{"compound": "cesium rubidium oxide CsRbO", "space_group": "R3m", "method": "r2SCAN", "volume [A^3/atom]": 31.5}
{"compound": "LiAu2Br4", "space_group": "P-42m", "method": "rev-vdW-DF2", "net spin moment [μB/atom]": 0.00}
{"compound": "zinc-blende AlAs", "system": "+0.8% isotropic strain within the (111) plane", "method": "PET-MAD-S 1.6 (machine-learned potential)", "Tr(κL)/3 at room temperature [W/(m·K)]": 87.90, "in-plane (⊥ c) lattice thermal conductivity at room temperature [W/(m·K)]": 87.42, "c-axis κ_lat at room temperature [W/(m·K)]": 88.86, "average lattice thermal conductivity of the isotopically pure crystal at room temperature [W/(m·K)]": 87.90, "expt.": "unstrained AlAs (F-43m): thermal conductivity = 0.91 W/(cm K); unstrained AlAs (sphalerite, F-43m): thermal conductivity = 84 W/(m K) (300 K); unstrained AlAs (zincblende, F-43m): thermal conductivity = 0.8 W/(cm K)"}
{"compound": "Al₂AsO₆Tl", "space_group": "I-4", "method": "r2SCAN+rVV10", "E_form [eV per atom]": -2.21}
{"compound": "C₂EuMgO₆", "space_group": "Pmc2₁", "method": "r2SCAN", "theoretical smallest valence-to-conduction band separation at the same k-point [eV]": 0.41}
{"compound": "L12 FeNi₃", "system": "(111) facet, 4.0-Å-thick slab", "method": "PBE", "remark": "doubtful", "spin polarisation near the Fermi level [%]": -72.49}
{"compound": "rubidium copper silicide RbCu₂Si", "space_group": "P6₃/mmc", "method": "r2SCAN", "theoretical band gap [eV]": 0.00}
{"compound": "intermetallic Co₃Ni", "space_group": "P2/m", "system": "+0.5% axial strain in the [001] direction", "method": "PBEsol", "cell length a [Å]": 4.256, "lattice constant b [Å]": 2.447, "unit-cell parameter c [Å]": 7.969, "ρ_calc [g/cm3]": 9.426, "average nearest-neighbor distance ⟨dNN⟩ [Å]": 2.429, "minimum distance from Ni to its nearest neighbors [Å]": 2.436}